Computed values

tetragonal Co₂GaNi (space group P4/mmm) | r2SCAN meta-GGA | volume of the conventional unit cell: 45.72 Å³ | number of formula units Z: 1 | volume per atom: 11.43 Å³
monoclinic Ag₂Au₄Cd₃ (space group C2/m) | vdW-DF-cx | unit cell volume (Z = 2): 329.5 Å³
cubic Co₄Ge₄Nb₃Ta (space group P4̄3m) | r2SCAN meta-GGA | conventional cell volume: 182.2 Å³ | number of formula units Z: 1
tetragonal CdMgN₂Sr (space group I4mm) | SCAN+rVV10 | unit cell volume: 172.2 Å³ | number of formula units Z: 2
orthorhombic Hg₂MgTe₅Zn₂ (space group Imm2) | r2SCAN meta-GGA | unit-cell volume (20 atoms): 645.6 Å³
hexagonal manganese(II) nitride (Mn₃N₂) (space group P6₃/mmc) | DFT (PBE) | cell volume: 100.6 Å³ | number of formula units Z: 2 | volume per atom: 10.06 Å³
monoclinic S₅Se₃Sn₄ (space group Cm) | PET-OMat-S (machine-learned potential) | unit cell volume: 614.1 Å³ | number of formula units Z: 2
TiNb (space group R-3m) | PET-OMat-S (machine-learned potential) | unit-cell volume (hexagonal axes): 108.7 Å³ | number of formula units Z: 3